Simulation summary

ZnCoF₆ (R3̄) by r²SCAN+U (remark: without scattering by spins) => lattice thermal conductivity along a at 300 K by the Boltzmann equation in r2SCAN+U 5.05 W/(m K), lattice thermal conductivity along b at 300 K by the Boltzmann equation in r2SCAN+U 5.05 W/(m K), lattice thermal conductivity along c at 300 K by the Boltzmann equation in r2SCAN+U 6.72 W/(m K), lattice thermal conductivity in its best direction at 300 K by the Boltzmann equation in r2SCAN+U 6.72 W/(m K), mean lattice thermal conductivity with one isotope of each element at 300 K by the Boltzmann equation in r2SCAN+U 5.63 W/(m K)
MoBO₃ (Cmcm) by r²SCAN+U (remark: without scattering by spins) => lattice thermal conductivity along a at 300 K by the Boltzmann equation in r2SCAN+U 32.39 W/(m K), lattice thermal conductivity along b at 300 K by the Boltzmann equation in r2SCAN+U 27.82 W/(m K), lattice thermal conductivity along c at 300 K by the Boltzmann equation in r2SCAN+U 32.27 W/(m K), lattice thermal conductivity in its best direction at 300 K by the Boltzmann equation in r2SCAN+U 32.39 W/(m K), mean lattice thermal conductivity with one isotope of each element at 300 K by the Boltzmann equation in r2SCAN+U 33.00 W/(m K)